First-principles data

## tetragonal BaIr2Sn2 [I4/mmm]
HSE06 hybrid DFT results
DOS near E_F (about ±0.2 eV): 0.240 states/eV per atom

## rhombohedral TiNb2Pt4Al [R-3m], using the TiNb2Ru4Al cell parameters
MS2 results
DOS near E_F (about ±0.2 eV): 0.706 states/eV per atom

## TaW5 [Cmmm], -1.2% uniaxial strain along [001]
HISS results
DOS near E_F (about ±0.2 eV): 0.212 states/eV per atom
elastic strain energy: 2.838 meV per atom
uniaxial stress (tension positive): -4.787 GPa

## PdCuAsO [P4/nmm], (100) surface, 7.8 Å film
DFT (PBEsol) results
DOS near E_F (about ±0.2 eV): 0.568 states/eV per atom

## (11-20)-oriented hexagonal Hf2CBi surface [P63/mmc], 5.1-Å-thick slab
AM05 results
DOS near E_F (about ±0.2 eV): 0.600 states/eV per atom

## hexagonal CaBi [P63/mmc], biaxial ε_∥ = +0.8%, (0001) plane
DFT (PBEsol) results
DOS near E_F (about ±0.2 eV): 0.342 states/eV per atom
mean Fermi velocity ⟨v_F⟩: 7.630 10⁵ m/s
mean biaxial stress (tension positive): 0.643 GPa

## (001)-oriented monoclinic Zr2NiCu surface [P21/m], 11.9-Å-thick slab
HSE06 hybrid DFT results
DOS near E_F (about ±0.2 eV): 0.588 states/eV per atom

## RhPt4, slab cut parallel to the (110) plane, parent-cubic {210} orientation, thickness of about 9 Å, with replacement of the outermost platinum by palladium
DFT (PBEsol) results
DOS near E_F (about ±0.2 eV): 1.792 states/eV per atom